First-principles data

In3GaN4 (space group Pm, monoclinic)
functional: GGA-PBE
cell volume: 119.8 Å³
number of formula units Z: 1

Zr6CSn (space group R-3)
functional: GGA-PBEsol
cell volume V (hexagonal axes): 486.1 Å³
number of atoms in the cell: 24
volume per atom: 20.25 Å³